Computed values

Task: estimate the rev-vdW-DF2 result for Bi4STe4Se (Cm).
Answer: conventional cell volume (20 atoms) 647.4 Å³ and volume per atom 32.37 Å³

Task: estimate the PBEsol result for Ca6SbP5 (P31m).
Answer: conventional cell volume 298.2 Å³, number of formula units Z 1 and volume per atom 24.85 Å³

Q: What does PBEsol give for Cd7HgSeTe7 (R3m)?
A: The conventional cell volume (hexagonal axes) is 1607 Å³ and the number of formula units Z is 3.

Task: estimate the HSE06 result for Ga5N4Sb (R3m).
Answer: conventional cell volume (hexagonal axes, Z = 3) 430.8 Å³ and volume per atom 14.36 Å³